Simulation summary

Compound; Symmetry; System; Functional; Result
ordered Mg0.25Cd0.25Zn0.5S; P-42m, #111; (001)-plane biaxial strain: -2%; DFT-PBEsol; lowest optical-branch frequency at the BZ center (negative for an imaginary mode) 65.75 1/cm
Si7C; Pm; on the lattice of Ge7C; GFN1-xTB (tight binding); lowest optical-branch frequency at the BZ center (negative for an imaginary mode) -139.3 1/cm
Ti2PtNiCu2Al2; P-4m2, #115; -; SevenNet-0 (machine-learned potential); lowest optical-branch frequency at the BZ center (negative for an imaginary mode) -36.85 1/cm
ordered Mg0.4Cd0.6S0.8Te0.2; R3m, #160; fixed Mg2Zn3S4Te cell; MACE-MPA-0 (machine-learned potential); lowest optical-branch frequency at the BZ center (negative for an imaginary mode) -26.52 1/cm
Y3Ru2In; P4/mmm; +2% biaxial strain in the (110) plane, other dimensions held; DFT-r2SCAN; lowest optical-branch frequency at the BZ center (negative for an imaginary mode) 58.69 1/cm
FeRhCoSi; F-43m, #216; -; DFT-r2SCAN; lowest optical-branch frequency at the BZ center (negative for an imaginary mode) 218.4 1/cm
FeNi4; Immm, #71; (100)-plane biaxial strain: -1.5%; DFT-r2SCAN; lowest optical-branch frequency at the BZ center (negative for an imaginary mode) 131.9 1/cm
ZnTiN2; I-42d, #122; -; DFT-r2SCAN; "lowest optical-branch frequency at the BZ center (negative for an imaginary mode) 158.1 1/cm; average ε_∞ 7.404; directionally averaged long-wavelength refractive index 2.721; signed birefringence (n_ε − n_ω) 0.094"
FePdPt2; P4/mmm, #123; uniaxially strained by -1.5% along [110]; DFT-r2SCAN; lowest optical-branch frequency at the BZ center (negative for an imaginary mode) 100.0 1/cm
NiCu; R-3m, #166; -; DFT-r2SCAN; lowest optical-branch frequency at the BZ center (negative for an imaginary mode) 92.72 1/cm
Ti6Nb4CoPd; I4/mmm, #139; -; DFT-PBEsol; lowest optical-branch frequency at the BZ center (negative for an imaginary mode) 76.07 1/cm
CdZn4O5; I4/mmm; -; MACE-MPA-0 (machine-learned potential); lowest optical-branch frequency at the BZ center (negative for an imaginary mode) 68.04 1/cm